DFT results

* Fe5 Ga1 Mn2 N8 (Cmm2, orthorhombic): r2SCAN mean atomic volume 11.0 Å3/atom
* As1 C2 V4 Zn1 (P-6m2, hexagonal), -0.75% uniaxial deformation along [11-20]: PET-MAD-S 1.6 (machine-learned potential) mean atomic volume 11.7 Å3/atom
* In3 S3 Se1 (I-43m, cubic): r2SCAN mean atomic volume 23.3 Å3/atom
* Al1 Cs1 Te2 (Ama2, orthorhombic): r2SCAN mean atomic volume 46.4 Å3/atom